m-hafnium oxide, V(Hf)-S(O) by HSE06 (remark: the host may rearrange around S_O–v_Hf(+4); S_O–v_Hf can rearrange into a lower defect; shallow levels aren't counted) => upper limit of the stable charge-state range 4 e
diamond cubic silicon, O(i)-H(i) by HSE06 (remark: shallow levels aren't counted) => upper limit of the stable charge-state range 1 e, lowest stable charge state -1 e
hexagonal La2O3 (P-3m1), Y on La's site next to Y on La's site by HSE06 (remark: shallow levels aren't counted) => upper limit of the stable charge-state range 1 e, lowest stable charge state -1 e
anatase TiO2 (I41/amd), Al on Ti's site next to Mg on Ti's site by HSE06 (remark: the host may rearrange around Al_Ti–Mg_Ti(+1); a lower state of Al_Ti–Mg_Ti(+1) may be missing; shallow levels aren't counted) => upper limit of the stable charge-state range 1 e
wurtzite gallium nitride (P6_3mc, No. 186), P(N)-Be(Ga) by HSE06 (remark: Be_Ga–P_N(+5) can rearrange into a lower defect; Be_Ga–P_N(+5) has rearranged away from the named sites; Be_Ga–P_N(+5) may not be converged; Be_Ga–P_N can rearrange into a lower defect; shallow levels aren't counted) => upper limit of the stable charge-state range 5 e
2H-aluminum nitride, O(N)-Hf(Al) by HSE06 (remark: shallow levels aren't counted) => upper limit of the stable charge-state range 2 e, lowest stable charge state -2 e
InGaZnO4 (P2/m), Hf on In's site next to a vacancy of In, an ordered alloy by HSE06 (remark: the host may rearrange around Hf_In–v_In(+1); Hf_In–v_In can rearrange into a lower defect; shallow levels aren't counted) => upper limit of the stable charge-state range 1 e
corundum (alumina), Zr(Al)-Zr(Al) by HSE06 (remark: shallow levels aren't counted) => upper limit of the stable charge-state range 2 e, lowest stable charge state -2 e